Calculated properties

| compound | space group | case | functional | workfunction [eV] |
|---|---|---|---|---|
| calcium yttrium telluride (Ca3YTe4) | Cmmm | (201) face | r2SCAN+rVV10 | 2.71 |
| Ba6Pd2Ag | P-31m | (10-11) surface, ending in Ba over Ba and Pd | r²SCAN | 2.29 |